DFT results

As8Te3 [R-3m, No. 166] was studied in r²SCAN+rVV10, where its electrons per atom (filled shells, As 4s) equals 1.8, its band centre from the Fermi level (filled shells, As 4s) equals -11.23 eV, its electrons per atom (filled shells, As 4p) equals 3.1, its band centre from the Fermi level (filled shells, As 4p) equals -4.26 eV, its electrons per atom (filled shells, Te 5s) equals 1.9 and its band centre from the Fermi level (filled shells, Te 5s) equals -11.75 eV.
PdMnYSi2 [I-4m2, No. 119] was studied in r2SCAN, where its electrons per atom (filled shells, Y 4d) equals 2.2, its band centre from the Fermi level (filled shells, Y 4d) equals -2.83 eV, its electrons per atom (filled shells, Mn 3d) equals 5.6, its band centre from the Fermi level (filled shells, Mn 3d) equals -3.11 eV, its electrons per atom (filled shells, Pd 4d) equals 9.3 and its band centre from the Fermi level (filled shells, Pd 4d) equals -4.16 eV.
Zr6SnN [R-3] was studied in r2SCAN, where its electrons per atom (filled shells, N 2p) equals 4.1 and its band centre from the Fermi level (filled shells, N 2p) equals -5.10 eV.
Within r2SCAN, RbS2AtO8 [C2/m, No. 12] is found to have an electrons per atom (filled shells, O 2p) of 4.8 and a band centre from the valence band top (filled shells, O 2p) of -3.12 eV.